r2SCAN meta-GGA predicts that NiTa2O6 in P42/mnm has a cell volume V (Z = 2) of 203.0 Å³ and a volume per atom of 11.28 Å³.

SevenNet-0 (machine-learned potential) gives SnPbGe3Si in Cc a cell volume V of 680.3 Å³ and a number of formula units Z of 4.

DFT (PBEsol) gives Pd4GeSi in P4/mmm a cell volume V of 93.73 Å³ and a number of formula units Z of 1.

PET-MAD-S 1.6 (machine-learned potential) predicts that ScInGaAl2N5 in C2221 has a cell volume V of 492.9 Å³, a number of formula units Z of 4 and a volume per atom of 12.32 Å³.